compound	symmetry	theory	result
Tl5ScO4	C2/c	r²SCAN+rVV10	density 9.34 g cm⁻³; atomisation energy per atom 4.17 eV/atom
LiAuI2	P3221	r²SCAN+rVV10	density 5.91 g cm⁻³